Calculated properties

## (0 0 1) alpha″-Fe8N surface, terminated by Fe over 2 Fe and, on the other side, terminated by Fe4N over Fe
DFT-r2SCAN results
mean surface excess energy per unit area: 2.40 J/m2
tensile surface stress averaged over both faces and all in-plane directions: 2.6 N/m